First-principles data

Mg2CdTeSe2 (space group Cmc2_1) / r2SCAN+rVV10 / shear modulus 15 GPa / Young's modulus 40 GPa
Ba2In2O5 (space group Ima2), -1% (001) biaxial strain / DFT (PBEsol) / lowest optical phonon at the zone centre (negative if imaginary) 77.36 cm⁻¹
Cr2FeB2 (space group Cmmm) / r2SCAN+SOC / magnetic anisotropy constant 0.24 MJ/m³ / magnetic anisotropy energy 0.068 meV per magnetic atom
Sr2Ni3AgAs4 (space group P-4m2) / r2SCAN meta-GGA / mean Bader basin volume (Sr) 17.4 Å³ / mean Bader basin volume (Ni) 14.3 Å³ / mean Bader basin volume (Ag) 18.7 Å³ / mean Bader basin volume (As) 21.6 Å³